Hg<sub>2</sub>P<sub>3</sub>Cl (11-1) surface (C2/c, #15), Hg termination above Cl, from the bulk band edges by hybrid DFT (HSE06) -> surface ionization potential (IP) 6.03 eV
half-Heusler ScNiSb (110) surface (F-43m, #216), ScNiSb termination above ScNiSb, from the bulk band edges by hybrid DFT (HSE06) -> surface ionization potential (IP) 3.94 eV
T2-MgAl<sub>2</sub>C<sub>2</sub> (10-11) surface (P-3m1, #164), Al termination above C, from the bulk band edges by hybrid DFT (HSE06) -> surface ionization potential (IP) 3.86 eV
YPSe3S (P-1), (001) surface, ending in Se over SeS, from the bulk band edges by r²SCAN+rVV10 -> surface ionization potential (IP) 6.10 eV
Ga<sub>5</sub>AlSb<sub>5</sub>As (11-20) surface (P3m1, #156) by r²SCAN+rVV10 -> surface ionization potential (IP) 4.98 eV
Cd<sub>3</sub>TeS<sub>2</sub> (010) surface (Cc, #9) by r²SCAN+rVV10 -> surface ionization potential (IP) 5.97 eV
AgMgNiF<sub>6</sub> (011) surface (C2/c, #15), F termination above 2 F, from the bulk band edges by hybrid DFT (HSE06) -> surface ionization potential (IP) 8.64 eV
Cu<sub>2</sub>ZnSnS<sub>4</sub> (110) surface (I-4, #82), CuSnS<sub>2</sub> termination above S, from the bulk band edges by DFT (r2SCAN) -> surface ionization potential (IP) 5.38 eV; vs experiment: Cu2ZnSnS4 (I-4): surface ionisation energy = 5.28 eV (single crystal, XPS)